Simulation summary

Compound; Symmetry; Method; Result
F7 Ni2 Y1; P212121, No. 19; r2SCAN+U; net moment per formula unit 0.00 μB
Ag3 Fe2 O6 V1; C2/m, No. 12; PBE+U; total magnetic moment per formula unit 0.00 μB
WNBr3; P21/m; r2SCAN+rVV10; magnetic moment 0.00 μB per formula unit
Ba9 In4 N1; I4/m, No. 87; r2SCAN meta-GGA; net moment 0.00 μB/formula unit